TiMoCo3Pt3 [#115] was studied in EAM (force field), where its unit cell volume (8 atoms) equals 110.8 Å³ and its volume per atom equals 13.85 Å³.

KLaIn2I5Cl [P1] was studied in HSE06, where its unit cell volume (10 atoms) equals 479.0 Å³ and its volume per atom equals 47.90 Å³.

Within PBE, wurtzite CdTe [P63mc] is found to have a unit cell volume (Z = 2) of 147.3 Å³ and a volume per atom of 36.83 Å³.

Within PET-MAD-S 1.6+D3(BJ) (machine-learned potential), Hg3SSe2 [#44] is found to have a unit cell volume of 336.4 Å³, a number of atoms in the cell of 12 and a volume per atom of 28.03 Å³.